Calculated properties

- InAl2AsSb2 (Imm2), (100) surface, 10.8 Å film: r2SCAN meta-GGA surface EA 4.14 eV
- Tl2PbVCl6 (P-1): r²SCAN+U+rVV10 splitting between the top valence band and the next same-spin band 0.00 eV
- K2YNb5O15 (Cmmm): r2SCAN meta-GGA (remark: has imaginary modes) min. phonon freq. (imag. as negative) -211 cm-1, phonon cutoff frequency 949 cm-1, frequency of the highest longitudinal optical (LO) mode at the Γ point 923 cm-1
- NaLiSeO4 (I-4): r2SCAN meta-GGA mean Na Bader volume 9.3 Å³, mean Li Bader volume 3.2 Å³, mean Se Bader volume 8.3 Å³, mean O Bader volume 19.4 Å³